Calculated properties

Within r²SCAN, Ag₂Au₂In intermetallic (C2/m) is found to have a plasma frequency of 7.24 eV, a rms Fermi velocity of 11.7 ×10⁵ m/s, a resistivity times mean free path of 11.4 ×10⁻¹⁶ Ω m², a lowest plasma frequency of 6.65 eV, a highest plasma frequency of 7.75 eV and a resistivity times mean free path along best axis of 10.1 ×10⁻¹⁶ Ω m².

TiGa₆ intermetallic (P6₃/mmc) was studied in r²SCAN, where its plasma frequency equals 5.06 eV, its rms Fermi velocity equals 6.57 ×10⁵ m/s, its resistivity times mean free path equals 14.1 ×10⁻¹⁶ Ω m², its lowest plasma frequency equals 3.86 eV, its highest plasma frequency equals 5.56 eV and its resistivity times mean free path along best axis equals 11.8 ×10⁻¹⁶ Ω m².

Zr₂Ir₂Ge (zirconium iridium germanide) (C2/c) was studied in r²SCAN, where its plasma frequency equals 2.47 eV, its rms Fermi velocity equals 3.07 ×10⁵ m/s, its resistivity times mean free path equals 26.5 ×10⁻¹⁶ Ω m², its lowest plasma frequency equals 1.89 eV, its highest plasma frequency equals 2.88 eV and its resistivity times mean free path along best axis equals 20.9 ×10⁻¹⁶ Ω m².

Within r²SCAN, Mg2Ni3As (P63/mmc) is found to have a plasma frequency of 2.75 eV, a rms Fermi velocity of 3.39 ×10⁵ m/s, a resistivity times mean free path of 24.1 ×10⁻¹⁶ Ω m², a lowest plasma frequency of 2.27 eV, a highest plasma frequency of 3.53 eV and a resistivity times mean free path along best axis of 15.7 ×10⁻¹⁶ Ω m².

Within r²SCAN, MnPtAuZn intermetallic (I-4m2) is found to have a plasma frequency of 5.09 eV, a rms Fermi velocity of 8.12 ×10⁵ m/s, a resistivity times mean free path of 16.3 ×10⁻¹⁶ Ω m², a lowest plasma frequency of 3.10 eV, a highest plasma frequency of 5.84 eV and a resistivity times mean free path along best axis of 12.8 ×10⁻¹⁶ Ω m².

Within r²SCAN, Hf₅Si₄ (hafnium silicide) (P6₃/mcm) is found to have a plasma frequency of 3.28 eV, a rms Fermi velocity of 4.59 ×10⁵ m/s, a resistivity times mean free path of 22.2 ×10⁻¹⁶ Ω m², a lowest plasma frequency of 2.55 eV, a highest plasma frequency of 4.38 eV and a resistivity times mean free path along best axis of 13.8 ×10⁻¹⁶ Ω m².

Y3MgCuAu2In2 (Amm2) was studied in r²SCAN, where its plasma frequency equals 3.69 eV, its rms Fermi velocity equals 4.64 ×10⁵ m/s, its resistivity times mean free path equals 18.9 ×10⁻¹⁶ Ω m², its lowest plasma frequency equals 2.39 eV, its highest plasma frequency equals 5.35 eV and its resistivity times mean free path along best axis equals 9.33 ×10⁻¹⁶ Ω m².

Within r²SCAN, LaY₃ intermetallic (R-3m) is found to have a plasma frequency of 1.65 eV, a rms Fermi velocity of 1.92 ×10⁵ m/s, a resistivity times mean free path of 38.3 ×10⁻¹⁶ Ω m², a lowest plasma frequency of 1.49 eV, a highest plasma frequency of 1.73 eV and a resistivity times mean free path along best axis of 37.0 ×10⁻¹⁶ Ω m².

Nb₄GaC₂ (niobium gallium carbide) (R-3m) was studied in r²SCAN, where its plasma frequency equals 4.43 eV, its rms Fermi velocity equals 4.97 ×10⁵ m/s, its resistivity times mean free path equals 14.1 ×10⁻¹⁶ Ω m², its lowest plasma frequency equals 4.39 eV, its highest plasma frequency equals 4.52 eV and its resistivity times mean free path along best axis equals 13.7 ×10⁻¹⁶ Ω m².

Within r²SCAN, Y₂PSe (I4₁/amd) is found to have a plasma frequency of 4.52 eV, a rms Fermi velocity of 7.56 ×10⁵ m/s, a resistivity times mean free path of 19.1 ×10⁻¹⁶ Ω m², a lowest plasma frequency of 3.78 eV, a highest plasma frequency of 4.84 eV and a resistivity times mean free path along best axis of 17.0 ×10⁻¹⁶ Ω m².

Within r²SCAN, RhPd7Pt4 (P-3m1) is found to have a plasma frequency of 6.47 eV, a rms Fermi velocity of 3.89 ×10⁵ m/s, a resistivity times mean free path of 5.86 ×10⁻¹⁶ Ω m², a lowest plasma frequency of 5.03 eV, a highest plasma frequency of 7.08 eV and a resistivity times mean free path along best axis of 4.84 ×10⁻¹⁶ Ω m².

Within r²SCAN, Ir₂CrGa intermetallic (P4/mmm) is found to have a plasma frequency of 4.46 eV, a rms Fermi velocity of 5.74 ×10⁵ m/s, a resistivity times mean free path of 15.5 ×10⁻¹⁶ Ω m², a lowest plasma frequency of 3.89 eV, a highest plasma frequency of 4.72 eV and a resistivity times mean free path along best axis of 15.2 ×10⁻¹⁶ Ω m².

Within r²SCAN, LaPd₄Al₆ intermetallic (P-6m2) is found to have a plasma frequency of 4.74 eV, a rms Fermi velocity of 6.33 ×10⁵ m/s, a resistivity times mean free path of 14.9 ×10⁻¹⁶ Ω m², a lowest plasma frequency of 3.93 eV, a highest plasma frequency of 6.03 eV and a resistivity times mean free path along best axis of 9.69 ×10⁻¹⁶ Ω m².

Within r²SCAN, TaFe2Pt8 (C2/m) is found to have a plasma frequency of 2.92 eV, a rms Fermi velocity of 2.73 ×10⁵ m/s, a resistivity times mean free path of 17.9 ×10⁻¹⁶ Ω m², a lowest plasma frequency of 2.74 eV, a highest plasma frequency of 3.03 eV and a resistivity times mean free path along best axis of 15.2 ×10⁻¹⁶ Ω m².

TaNb₁₂Bi₃ intermetallic (Pmmm) was studied in r²SCAN, where its plasma frequency equals 1.90 eV, its rms Fermi velocity equals 2.17 ×10⁵ m/s, its resistivity times mean free path equals 33.2 ×10⁻¹⁶ Ω m², its lowest plasma frequency equals 1.81 eV, its highest plasma frequency equals 1.98 eV and its resistivity times mean free path along best axis equals 31.8 ×10⁻¹⁶ Ω m².

Mg₄IrGe (magnesium iridium germanide) (C2/c) was studied in r²SCAN, where its plasma frequency equals 3.00 eV, its rms Fermi velocity equals 3.59 ×10⁵ m/s, its resistivity times mean free path equals 21.3 ×10⁻¹⁶ Ω m², its lowest plasma frequency equals 2.69 eV, its highest plasma frequency equals 3.21 eV and its resistivity times mean free path along best axis equals 19.8 ×10⁻¹⁶ Ω m².